crystal, symmetry, theory, result
SnS2, I-42d, PBE+D3(BJ), conventional cell volume 318.5 Å³; number of atoms in the cell 12
PCl2F, "Pnma, orthorhombic", r2SCAN+rVV10, conventional cell volume (16 atoms) 384.6 Å³
B2 AgMg, Pm-3m, SCAN, conventional cell volume 35.03 Å³; number of formula units Z 1; volume per atom 17.52 Å³
GaNaTe2, "R3m, rhombohedral", rev-vdW-DF2, conventional cell volume (hexagonal axes) 386.2 Å³; number of atoms in the cell 12; volume per atom 32.18 Å³